Within r2SCAN+U, with independent particles, Cu5V2O10 [P21/c] (gap: own, wavelength: 263, period: 136, width: 41, height: 204) is found to have a film's refractive index n at 263 nm of 2.26 and a film's extinction coefficient k at 263 nm of 1.14.